Task: estimate the r2SCAN+rVV10 result for the yttrium silver telluride YAgTe2 (space group P-421m).
Answer: constant-volume heat capacity at 50 K 54.4 J/(mol K), constant-volume heat capacity at 100 K 82.4 J/(mol K), constant-volume heat capacity at 200 K 94.8 J/(mol K), constant-volume heat capacity at 298 K 97.6 J/(mol K), constant-volume heat capacity at 600 K 99.2 J/(mol K) and constant-volume heat capacity at 1000 K 99.6 J/(mol K)

Q: What does r2SCAN+rVV10 give for ScHCl (space group R-3m)?
A: The energy above the convex hull is 0.0 meV atom⁻¹, the crystal binding energy relative to isolated atoms is 4.23 eV/atom, the DOS at the Fermi level is 0.20 per eV per atom, the band-structure Sommerfeld coefficient γ_band is 1.38 mJ/(mol K²) and the mass density is 2.95 g/cm^3.

Task: estimate the PBEsol+DMFT result for Pd3WS3Se2 (space group Cm).
Answer: Sommerfeld coefficient 9.441 mJ/(mol K²)

Q: What does GGA-PBEsol give for TaMoW2 intermetallic (space group Fm-3m)?
A: The lowest q = 0 optical phonon frequency ν_opt (minus sign if imaginary) is 170.7 1/cm, the αV/3 (300 K) is 4.646 ppm/°C, the Grüneisen γ(300 K) is 1.611, the Cp at 300 K is 95.80 J/(mol K) and the entropy at 298.15 K is 126.72 J/(mol K).